First-principles data

cubic TaTiRh6 (Fm-3m) / PBEsol / isotropically averaged linear thermal expansion coefficient (TEC) at room temperature: 7.537 ppm/°C / Grüneisen parameter at room temperature: 2.211 / isobaric heat capacity C_p at room temperature: 194.00 J/(mol K) / entropy at 298.15 K: 247.84 J/(mol K)
rock-salt LiBr (Fm-3m), at 10 GPa / PBEsol / isotropically averaged linear thermal expansion coefficient (TEC) at room temperature: 16.32 ppm/°C / Grüneisen parameter at room temperature: 1.461 / isobaric heat capacity C_p at room temperature: 45.24 J/(mol K) / entropy at 298.15 K: 55.88 J/(mol K); vs experiment: LiBr (Fm-3m) at ambient pressure: heat capacity = 49.8 J/(mol K) (298 K), standard entropy = 74.27 J/(mol K) (298.15 K); LiBr (NaCl structure, Fm-3m) at ambient pressure: Grüneisen parameter = 1.94 (from thermal data); LiBr (NaCl type, Fm-3m) at ambient pressure: linear thermal expansion coefficient = 50 10⁻⁶/K
tetragonal LaTcPO (P4/nmm) / PET-OMat, quasi-harmonic to first order, at constant pressure (on a structure that the potential relaxed and DFT didn't) / heat capacity at constant pressure at 300 K by a learned potential: 90.0 J/(mol K)
monoclinic LiBeBO3 (Cc) / r2SCAN, harmonic, at constant volume / r2SCAN harmonic phonon heat capacity at 298 K: 78.6 J/(mol K)